DFT results

DFT (PBEsol) run on orthorhombic CuAgC₄N₆ (space group Amm2) finished: unit cell volume = 676.6 Å³, number of formula units Z = 4, volume per atom = 14.10 Å³
DFT (r2SCAN) run on orthorhombic V₃CN (space group Pnnm) finished: unit cell volume (20 atoms) = 197.8 Å³
DFT (PBEsol) run on monoclinic Li₃BrICl (space group Cc) finished: unit cell volume = 602.5 Å³, number of atoms in the cell = 24
r2SCAN+U run on orthorhombic LiLaTi₂O₆ (space group Pmc2₁) finished: unit cell volume = 236.2 Å³, number of atoms in the cell = 20